tetragonal Mo5Ta (P4/mmm) / r2SCAN meta-GGA / energy above hull: 4 meV/atom / cohesive energy: 6.11 eV/atom / states at Fermi level: 0.50 per eV per atom / unenhanced Sommerfeld coefficient: 7.14 mJ/(mol K²) / density: 11.44 g/cm³ / formation energy with spin-orbit coupling: -0.093 eV/atom
tetragonal ZrY2As3 (I4/mmm) / r2SCAN meta-GGA / energy above hull: 42 meV/atom / cohesive energy: 5.37 eV/atom / states at Fermi level: 0.28 per eV per atom / unenhanced Sommerfeld coefficient: 3.90 mJ/(mol K²) / density: 5.94 g/cm³
monoclinic Pd2Ni2Ti2ZrAs4 (Pm) / r2SCAN meta-GGA / energy above hull: 20 meV/atom / cohesive energy: 4.80 eV/atom / states at Fermi level: 0.17 per eV per atom / unenhanced Sommerfeld coefficient: 4.3 mJ/(mol K²) / density: 7.65 g/cm³
tetragonal RuDyAsO (P4/nmm), keeping the LaRuAsO lattice / PBEsol+DMFT / electronic heat capacity coefficient γ: 2.880 mJ/(mol K²)
triclinic Mn8KO16 (P-1) / r2SCAN+U / energy above hull: 0.0 meV/atom / states at Fermi level: 0.19 per eV per atom / unenhanced Sommerfeld coefficient: 11.5 mJ/(mol K²) / density: 4.42 g/cm³; vs experiment: Mn8KO16 (cryptomelane, C2/m): density 4.3 g/cm³
co-substituted Cu9Al4 (Fe on 4/36 Cu sites, Ga on 2/16 Al sites) / r2SCAN meta-GGA (remark: it fails the test of stability) / volume change on forming from the elements: -4.17 % / heat of formation: -0.164 eV/atom / energy above competing phases: 0.053 eV/atom
Ag4AuGa (Amm2) / r2SCAN meta-GGA / energy above hull: 55 meV/atom / cohesive energy: 2.98 eV/atom / states at Fermi level: 0.24 per eV per atom / unenhanced Sommerfeld coefficient: 3.48 mJ/(mol K²) / density: 11.3 g/cm³ / formation energy with spin-orbit coupling: -0.023 eV/atom
monoclinic Y2GeO5 (C2/c) / r2SCAN meta-GGA / isochoric heat capacity (50 K): 24.0 J/(mol K) / isochoric heat capacity (100 K): 67.2 J/(mol K) / isochoric heat capacity (200 K): 123.2 J/(mol K) / isochoric heat capacity (298 K): 152.8 J/(mol K) / isochoric heat capacity (600 K): 184.0 J/(mol K) / isochoric heat capacity (1000 K): 193.6 J/(mol K)
monoclinic MoZr5N6 (C2/m) / r2SCAN meta-GGA / energy above hull: 65 meV/atom / cohesive energy: 6.90 eV/atom / states at Fermi level: 0.40 per eV per atom / unenhanced Sommerfeld coefficient: 11.3 mJ/(mol K²) / density: 7.51 g/cm³
ScZr4P5 (I4/mmm) / r2SCAN meta-GGA / energy above hull: 29 meV/atom / cohesive energy: 5.93 eV/atom / states at Fermi level: 0.41 per eV per atom / unenhanced Sommerfeld coefficient: 9.8 mJ/(mol K²) / density: 5.06 g/cm³
Sc8Cu2Al (C2/m) / r2SCAN meta-GGA / energy above hull: 95 meV/atom / cohesive energy: 4.09 eV/atom / states at Fermi level: 0.76 per eV per atom / unenhanced Sommerfeld coefficient: 19.8 mJ/(mol K²) / density: 3.68 g/cm³
AuSn with 1/10 of the Au sublattice occupied by Fe / r2SCAN meta-GGA / volume change on forming from the elements: 1.35 % / heat of formation: -0.1543 eV/atom / energy above competing phases: 0.0256 eV/atom